According to EDIP (force field), 21R-SiC (R3m) has a cell volume (hexagonal axes) of 435.8 Å³ and a number of formula units Z of 21.

According to MACE-MPA-0 (machine-learned potential), AlNbN2 (R-3m) has a cell volume (hexagonal axes) of 116.9 Å³ and a number of formula units Z of 3.